First-principles data

DFT-r2SCAN run on CaGa2Pt2Y (P-3m1) finished: principal EFG component V_zz at the Ga site = 16.2 ×10²¹ V/m², EFG asymmetry parameter η at the Ga site = 0.00, Ga quadrupolar coupling magnitude = 66.8 MHz, frequency of the uppermost Ga NQR line = 33.4 MHz
DFT-r2SCAN run on Cu2InSe2S (Cc) finished: principal EFG component V_zz at the In site = 3.93 ×10²¹ V/m², EFG asymmetry parameter η at the In site = 0.97, In quadrupolar coupling magnitude = 73.3 MHz, frequency of the uppermost In NQR line = 11.2 MHz, principal EFG component V_zz at the S site = 4.73 ×10²¹ V/m², EFG asymmetry parameter η at the S site = 0.11
DFT-r2SCAN run on Ba3O20Si4TeZn6 (C2/m) finished: principal EFG component V_zz at the Si site = 2.96 ×10²¹ V/m², EFG asymmetry parameter η at the Si site = 0.05, principal EFG component V_zz at the Te site = -10.2 ×10²¹ V/m², EFG asymmetry parameter η at the Te site = 0.01
DFT-r2SCAN run on SrMgGaSn2 (I-4m2) finished: principal EFG component V_zz at the Sr site = 2.64 ×10²¹ V/m², EFG asymmetry parameter η at the Sr site = 0.00, Sr quadrupolar coupling magnitude = 19.5 MHz, frequency of the uppermost Sr NQR line = 3.24 MHz, principal EFG component V_zz at the Mg site = -0.53 ×10²¹ V/m², EFG asymmetry parameter η at the Mg site = 0.00
DFT-r2SCAN run on Y2AsSe (R-3m) finished: principal EFG component V_zz at the Se site = -1.05 ×10²¹ V/m², EFG asymmetry parameter η at the Se site = 0.00
DFT-r2SCAN run on AlMgNi (Pnma) finished: principal EFG component V_zz at the Mg site = 0.83 ×10²¹ V/m², EFG asymmetry parameter η at the Mg site = 0.03, Mg quadrupolar coupling magnitude = 3.99 MHz, frequency of the uppermost Mg NQR line = 1.20 MHz, principal EFG component V_zz at the Ni site = 1.48 ×10²¹ V/m², EFG asymmetry parameter η at the Ni site = 0.97
DFT-r2SCAN run on LN-type O3SnZn finished: principal EFG component V_zz at the Zn site = 5.84 ×10²¹ V/m², EFG asymmetry parameter η at the Zn site = 0.00, Zn quadrupolar coupling magnitude = 17.2 MHz, frequency of the uppermost Zn NQR line = 5.16 MHz, principal EFG component V_zz at the Sn site = 1.14 ×10²¹ V/m², EFG asymmetry parameter η at the Sn site = 0.00
DFT-r2SCAN run on AuCa2Sn (Amm2) finished: principal EFG component V_zz at the Sn site = 20.7 ×10²¹ V/m², EFG asymmetry parameter η at the Sn site = 0.32